Na2Ag2NpS4 [C2/m] was studied in r2SCAN, where its total spin moment per formula unit equals 0.00 μB.

Pt₂Fe [P6₃/mmc] was studied in r2SCAN, where its total spin moment per formula unit equals 4.1 μB.

Rh2B [P63/mmc] was studied in r2SCAN, where its total spin moment per formula unit equals 0.00 μB.

Within HSE06, (O2)Te16O32F30 [P1] (remark: the magnetic order is undecided) is found to have a total spin moment per formula unit of 1.00 μB.